Calculated properties

According to optB86b-vdW, 3R-NbS2 (R3m) has a magnetic moment of 0.0 μB per atom.